Simulation summary

[r²SCAN+rVV10] nickel dioxide (Pa-3, no. 205): unit cell volume (Z = 4) = 106.0 Å³
[DFT-r2SCAN] MgCuZn3O5 (Imm2, no. 44): unit cell volume (20 atoms) = 234.2 Å³
[DFT-PBEsol] 6H-silicon carbide: unit cell volume (Z = 6) = 124.0 Å³
[MACE-MPA-0 (machine-learned potential)] AuHg2InS4 (Pmn21): unit cell volume = 427.4 Å³, number of formula units Z = 2, volume per atom = 26.71 Å³
[DFT-r2SCAN] DyMoB4 (Pbam, no. 55): unit cell volume (Z = 4) = 253.1 Å³
[HSE06+D3] Tl2AlSe2Br (Cmme, no. 67): unit cell volume (Z = 4) = 721.2 Å³
[DFT-r2SCAN] Li2NdSb2 (P4/nmm, no. 129): unit cell volume (Z = 2) = 234.3 Å³
[DFT-r2SCAN] La8P4S3 (C2/m, no. 12): unit cell volume = 851.9 Å³, number of formula units Z = 2